First-principles data

DFT-r2SCAN gives Sc2BiTe (R-3m) a ΔHf of -1.08 eV atom⁻¹.
DFT-r2SCAN predicts that Mg3Cu3Ga8 (Immm) has a ΔHf of -0.13 eV atom⁻¹.
r2SCAN+U predicts that Cu4Co3AlO8 (P63/mmc) has a ΔHf of -1.39 eV atom⁻¹.
DFT-r2SCAN predicts that BaSr4Co2N4 (P4/ncc) has a ΔHf of -0.67 eV atom⁻¹.
DFT-r2SCAN gives Rb3Cm(PO4)2 (P-3m1) a ΔHf of -2.72 eV atom⁻¹.
r2SCAN+rVV10 predicts that Eu2Zn2P3 (C2/m) has a ΔHf of -1.02 eV atom⁻¹.
DFT-PBEsol predicts that ordered PtIn1.5Ga0.5 (Pn-3m) has a ΔHf of -0.47 eV atom⁻¹.
r2SCAN+rVV10 predicts that Rb2Ag2UTe4 (C2/m) has a ΔHf of -0.91 eV atom⁻¹.